Within r²SCAN+rVV10 with HSE06 band edges, cubic Si(100) with a cubic RbBr(100) overlayer is found to have a valence band offset of RbBr with respect to Si of -2.40 eV and a conduction band offset of RbBr with respect to Si of 1.84 eV.
Within DFT-r2SCAN, Ga1 Ni2 Tm6 in Immm is found to have a Tm 5d projected DOS at the Fermi level (states/eV per Tm atom) of 0.78, a Ni 3d projected DOS at the Fermi level (states/eV per Ni atom) of 0.35, a Ga 4s projected DOS at the Fermi level (states/eV per Ga atom) of 0.027 and a Ga 4p projected DOS at the Fermi level (states/eV per Ga atom) of 0.26.
As2 P1 Ta2 in Cm was studied in DFT-HSE06, where its electronic density of states near the Fermi level (within about 0.2 eV) equals 0.425 states/eV per atom.
Within DFT-r2SCAN, Al1 C4 Sc3 in Immm is found to have a density of states at the Fermi energy of 0.22 per eV per atom.
Within DFT (LDA), ordered HfSeTe0.5S0.5 in Pm is found to have a theoretical electronic band gap of 0.0 eV.
Co1 Fe1 Nb4 in I422 was studied in DFT-r2SCAN, where its main component Vzz of the EFG tensor at Co equals 1.41 ×10²¹ V/m², its asymmetry parameter of the electric field gradient at Co equals 0.00, its size of the Co NMR quadrupolar coupling CQ equals 14.3 MHz and its highest pure quadrupole resonance frequency of cobalt equals 3.06 MHz.
Within DFT-r2SCAN, Al1 Ge2 Mg1 Y1 in P3m1 is found to have an enthalpy of formation of -0.6 eV atom⁻¹.
B2 Cr1 O6 Y1 in R-3 was studied in r²SCAN+U, where its magnetic moment on the chromium atom equals 2.48 Bohr magnetons.
Ag1 Cl4 Cs1 H2 in I222 was studied in r²SCAN+rVV10 shifted to the HSE06 gap, where its index of refraction along a at a wavelength of 589 nm equals 1.76, its index of refraction for b-polarized light (589 nm) equals 1.71 and its refractive index at 589 nm for light polarized along c equals 1.65.
I4 Tl2 Zn1 in P21 was studied in r²SCAN and r²SCAN+rVV10 (remark: signs depend on the cell's orientation), where its ionic Pockels coefficient r22 equals 6.54 pm/V, its ionic Pockels coefficient r32 equals -6.44 pm/V, its ionic Pockels coefficient r43 equals -3.24 pm/V, its ionic Pockels coefficient r12 equals -3.25 pm/V, its ionic Pockels coefficient r61 equals -2.20 pm/V and its ionic Pockels coefficient r52 equals 0.71 pm/V.
Bi3 Mn2 O7 in P21 was studied in r²SCAN+U, where its Psp equals 61.2 μC/cm² and its ferroelectric switching barrier (upper bound) equals 64.9 meV/atom.
Within r²SCAN+rVV10, Ce1 Se3 Tl2 in C2/m is found to have a hull distance of 13 meV/atom, a crystal binding energy relative to isolated atoms of 4.04 eV atom⁻¹, a density of 7.18 g/cm3 and a formation enthalpy with spin-orbit coupling of -1.134 eV atom⁻¹.
Within DFT-r2SCAN, In7 Pd5 Sr1 in Imm2 is found to have a Pd 4d orbital occupancy per atom of 9.4, a palladium 4d band centre (filled states only, Fermi level at zero) of -2.98 eV, an In 5s orbital occupancy per atom of 1.1, an indium 5s band centre (filled states only, Fermi level at zero) of -5.65 eV, an In 5p orbital occupancy per atom of 2.1 and an indium 5p band centre (filled states only, Fermi level at zero) of -3.22 eV.
Ca2Au3In4 in Pnma was studied in DFT-r2SCAN, where its compression modulus equals 68 GPa.
Within PET-OMat-S (machine-learned potential), Ba1 Mo2 O6 Pb1 in Fm-3m is found to have a compression modulus of 153 GPa.
Within DFT-r2SCAN, W3CoB4 in Pmm2 is found to have a Drude plasma frequency of 4.11 eV, a square root of the mean-square Fermi velocity of 4.24 ×10⁵ m/s, a resistivity–mean free path product (ρλ) of 13.2 ×10⁻¹⁶ Ω m², a minimum plasma frequency of 2.97 eV, a max. plasma freq. of 5.36 eV and a ρλ along the most favorable axis of 7.87 ×10⁻¹⁶ Ω m².
Ca1 Cs2 Pa1 Se4 in P2/m was studied in r²SCAN+rVV10, where its magnetic moment equals 0.0 μ_B/atom.
Zn2Cd3SSe4 in Imm2 was studied in DFT-r2SCAN, where its enthalpy of formation equals -0.8 eV atom⁻¹.
Within DFT-r2SCAN, As4 W5 in I4/m is found to have a N(EF) including spin-orbit coupling of 0.36 per eV per atom.
Within DFT-HSE06, Gd1 K2 O8 Rb1 Ta2 in P-3m1 is found to have a theoretical electronic band gap of 5.8 eV.
Within DFT-r2SCAN, Ir1 Ru1 Sc1 Si1 in F-43m is found to have a Sc 3d projected DOS at the Fermi level (states/eV per Sc atom) of 0.002, a Ru 4d projected DOS at the Fermi level (states/eV per Ru atom) of 0.039, an Ir 5d projected DOS at the Fermi level (states/eV per Ir atom) of 0.026 and a Si 3p projected DOS at the Fermi level (states/eV per Si atom) of 0.003.
Ca1 La2 Se4 in I-42d was studied in r²SCAN+rVV10, where its square root of the per-axis mean-square displacement (MSD) of Ca at 0 K equals 0.056 Å, its square root of the per-axis mean-square displacement (MSD) of La at 0 K equals 0.036 Å and its square root of the per-axis mean-square displacement (MSD) of Se at 0 K equals 0.043 Å.
Within r²SCAN+rVV10, Ba4 I2 Se1 Te1 in P2/m is found to have a square root of the per-axis mean-square displacement (MSD) of Ba at 0 K of 0.043 Å, a square root of the per-axis mean-square displacement (MSD) of Te at 0 K of 0.041 Å, a square root of the per-axis mean-square displacement (MSD) of Se at 0 K of 0.047 Å and a square root of the per-axis mean-square displacement (MSD) of I at 0 K of 0.045 Å.
B27 YCu was studied in r²SCAN with the coupling to phonons, where its electronic heat capacity coefficient calculated with r2SCAN, after any correction for spin-orbit interaction equals 4.42 mJ/(mol K²).
Hole self-trapping in chalcopyrite copper aluminum diselenide was studied in DFT-r2SCAN (remark: no self-trapped carrier was found), where its self-trapping energy EST equals 0.00 eV.
Within DFT-r2SCAN, a (1 1 1)-oriented Bi1 Ga26 N27 surface in Fm-3m (remark: may be polar) is found to have a surface formation energy of 1.7 J/m2.
Within DFT-r2SCAN, Nb2 O6 Ta1 Y1 in Cmcm is found to have an average volume per atom of 13 Å³ per atom.
alpha-selenium dioxide was studied in r²SCAN+rVV10 shifted to the HSE06 gap, where its ordinary refractive index at 589 nm equals 2.00 and its refractive index at 589 nm for light polarized along c equals 2.10. In the lab, SeO2 (P42/mbc) shows a refractive index of 1.76 (at 589 nm, in the basal plane) and a refractive index of 1.76 (at 589 nm).
Mn1 Pb2 in I4/mcm was studied in r²SCAN+SOC (remark: not the ground state), where its magnetic moment equals 1.3 μ_B/atom.
Au3 Rb1 Te2 in P-3m1 was studied in DFT-PBEsol, where its second-order elastic constant C33 equals 12.11 GPa, its second-order elastic constant C44 equals 15.31 GPa, its νH equals 0.298, its polycrystalline longitudinal sound velocity equals 1.668 km/s, its aggregate shear-wave velocity VS equals 0.895 km/s and its elastic Debye temperature θD equals 93.77 K.
Within r²SCAN + spin-orbit coupling, Ba3Mg2Cu2Sb4 in P-3m1 is found to have a spin-orbit-induced spin splitting in the valence band of 0.00 meV, a spin-splitting parameter α of the valence band of 0.00 eV Å, a conduction-band spin splitting Δc of 0.00 meV and a conduction-band spin-splitting coefficient α of 0.00 eV Å.
Within r²SCAN with HSE06 band edges, a vacancy on the sulfur sublattice in Ca1 Cu2 S2 in P-3m1 (growth conditions giving the lowest defect formation energy) is found to have a defect formation energy of the +2 charge state for EF at the valence band edge of 1.80 eV, a defect formation energy of the 0 charge state for EF at the valence band edge of 2.84 eV, a defect formation energy of the -1 charge state for EF at the valence band edge of 4.97 eV, a defect formation energy of the -2 charge state for EF at the valence band edge of 7.33 eV and a defect formation energy of the -3 charge state for EF at the valence band edge of 10.33 eV.